DFT results

## potassium lithium gold oxide KLi2AuO2 [Imm2, no. 44]
vdW-DF-C09 results
remark: doubtful: it relaxed to a cell whose proportions differ from the given one's by over 8%
volume of the conventional unit cell (Z = 2): 175.6 Å³

## Sr2SnGeF8 [P4mm, no. 99]
rVV10 results
volume of the conventional unit cell: 184.9 Å³
number of atoms in the cell: 12
volume per atom: 15.41 Å³

## Ca2Au4InGa3 [P-4m2]
r2SCAN results
volume of the conventional unit cell (10 atoms): 210.9 Å³
volume per atom: 21.09 Å³

## sodium lutetium mercury fluoride NaLuHgF6 [P-3, no. 147]
PBE0 results
volume of the conventional unit cell (18 atoms): 221.4 Å³
volume per atom: 12.30 Å³

## V-Rh compound VRh2 [Pnma, no. 62]
r2SCAN results
volume of the conventional unit cell (12 atoms): 163.3 Å³

## barium lead zirconium oxide Ba2PbZr3O9 [P4/mmm, no. 123]
PBE results
remark: doubtful
volume of the conventional unit cell (15 atoms): 223.6 Å³

## Nb-Cd-Ag compound NbCd2Ag [P4/mmm, no. 123]
PET-OMAD-S (machine-learned potential) results
volume of the conventional unit cell (4 atoms): 72.18 Å³

## Sr-Pt-Al compound SrPtAl6 [P4/mmm, no. 123]
r2SCAN-L results
volume of the conventional unit cell (Z = 1): 158.3 Å³

## Cs2GeSb2 [Ibam]
r2SCAN+rVV10 results
volume of the conventional unit cell: 866.8 Å³
number of formula units Z: 4
volume per atom: 43.34 Å³

## In2Al5P7 [R3m]
GAM results
volume of the conventional unit cell (hexagonal axes, Z = 3): 923.2 Å³

## Zr3SeS [Cmcm]
HSE06 results
volume of the conventional unit cell: 414.9 Å³
number of formula units Z: 4
volume per atom: 20.75 Å³

## CaTi2In3Ga [Fmm2]
r2SCAN results
volume of the conventional unit cell: 588.8 Å³
number of formula units Z: 4
volume per atom: 21.03 Å³

## Cs3MoO3H3 [R3, no. 146]
r2SCAN results
volume of the conventional unit cell (hexagonal axes): 614.6 Å³
number of formula units Z: 3

## zinc-blende InP [F-43m, no. 216]
PBEsol results
volume of the conventional unit cell: 202.2 Å³
number of atoms in the cell: 8

## iron antimonide Fe2Sb [P4/nmm, no. 129]
r2SCAN results
volume of the conventional unit cell (Z = 2): 97.86 Å³
volume per atom: 16.31 Å³

## layered perovskite Sr2RuO4 [I4/mmm, no. 139]
SevenNet-0 (machine-learned potential) results
volume of the conventional unit cell: 197.6 Å³
number of formula units Z: 2

## vacancy-ordered double perovskite Rb2SnCl6
AM05 results
volume of the conventional unit cell (Z = 4): 1095 Å³

## Si4CGe3 [Amm2, no. 38]
PBEsol results
volume of the conventional unit cell: 292.2 Å³
number of atoms in the cell: 16
volume per atom: 18.26 Å³

## Mg9Se8Br2 [R-3m, no. 166]
r2SCAN+rVV10 results
volume of the conventional unit cell (hexagonal axes, Z = 3): 1212 Å³

## lithium carbide LiC [Immm, no. 71]
HSE06 results
volume of the conventional unit cell: 92.74 Å³
number of formula units Z: 4

## Al6Te2S [C2/m, no. 12]
PET-OMat-S (machine-learned potential) results
volume of the conventional unit cell: 391.4 Å³
number of formula units Z: 2

## Zr-Ir-Ga compound Zr4IrGa [I422, no. 97]
r2SCAN results
volume of the conventional unit cell (Z = 2): 240.6 Å³

## Ni2RhCu5 [Pbam]
r2SCAN results
volume of the conventional unit cell: 184.0 Å³
number of formula units Z: 2

## chalcopyrite MgSiP2 [I-42d, no. 122]
r2SCAN results
volume of the conventional unit cell: 332.4 Å³
number of formula units Z: 4

## Zr2V6Sb9 [P4/nmm]
r2SCAN results
volume of the conventional unit cell (34 atoms): 706.5 Å³

## V3MoO6 [R3]
r2SCAN results
volume of the conventional unit cell (hexagonal axes): 309.0 Å³
number of formula units Z: 3

## Cr5CoGa3 [I4mm]
r2SCAN results
volume of the conventional unit cell: 238.5 Å³
number of atoms in the cell: 18
volume per atom: 13.25 Å³

## Ca2AlNbO6 [P21/c]
r2SCAN results
volume of the conventional unit cell: 221.2 Å³
number of atoms in the cell: 20
volume per atom: 11.06 Å³

## InSb4F13 [I-4, no. 82]
r2SCAN results
volume of the conventional unit cell (36 atoms): 596.9 Å³

## indium gallium telluride In3GaTe4 [P3m1, no. 156]
PBE+D3(BJ) results
volume of the conventional unit cell: 269.2 Å³
number of atoms in the cell: 8
volume per atom: 33.65 Å³

## In7P5S3 [R3m]
r2SCAN+rVV10 results
volume of the conventional unit cell (hexagonal axes): 1168 Å³
number of atoms in the cell: 45
volume per atom: 25.95 Å³

## scandium tantalum niobium oxide Sc2TaNbO8 [Cm, no. 8]
PBEsol results
volume of the conventional unit cell: 326.8 Å³
number of formula units Z: 2
volume per atom: 13.62 Å³